Simulation summary

crystal & symmetry & functional & V$_{zz}$(Si) [×10²¹ V/m²] & asymmetry parameter of the electric field gradient at Si & V$_{zz}$(O) [×10²¹ V/m²] & asymmetry parameter of the electric field gradient at O & O quadrupolar coupling magnitude [MHz] & position of the highest-frequency peak in the oxygen NQR spectrum [MHz] \\
\hline
Cs$_{2}$SiOSe$_{2}$ & C2/m & r2SCAN+rVV10 & 2.97 & 0.30 & 6.53 & 0.84 & 4.04 & 1.10 \\